Computed values

| formula | symmetry | case | theory | result |
|---|---|---|---|---|
| Ni₄Cu₃Si | I4/mmm, no. 139 | - | DFT (r2SCAN) | g(EF) 0.39 per eV per atom |
| xanthoconite Ag₃AsS₃ | - | - | DFT (r2SCAN) | electron effective mass along the b axis 1.4 m0; mn* at 10° to the bc-plane normal 1.4 m0; electron effective mass me* at 10° from c 1.6 m0 |
| ZnInVF₆ | C2, no. 5 | - | hybrid DFT (HSE06) | electronic contribution to the dielectric constant 2.55; refractive index (RI) 1.60; optical birefringence 0.017; sub-bandgap reflectance 0.053; electronic polarisability 11.9 Å³ per formula unit |
| Cu2CdSiTeSe3 | Cm | Te vacancy, in the growth that favours it most | r²SCAN with HSE06 band edges | defect formation energy at mid-gap 1.87 eV |
| Pd₃Te₂(110) surface | Cmcm, no. 63 | film thickness 7.4 Å | PET-OMAD-S (machine-learned potential) | specific surface energy 0.77 J m-2 |
| C34H44 | P-1 | - | r²SCAN+D4 | calculated direct gap Eg,dir 1.657 eV |
| Ca2MnSbO6 | P-1 | - | r²SCAN+U | G 82.4 GPa; Young's modulus E 210 GPa; Poisson's ratio 0.27; density ρ 5.00 g/cm^3; hydrostatic bulk modulus 152 GPa; universal anisotropy index (5G_V/GR + KV/KR − 6) 0.31 |
| RbCoCrF₆ | C2/m, no. 12 | - | hybrid DFT (HSE06) | size of the largest magnetic moment inside any cobalt atomic sphere 2.64 μB; size of the largest magnetic moment inside any chromium atomic sphere 2.41 μB |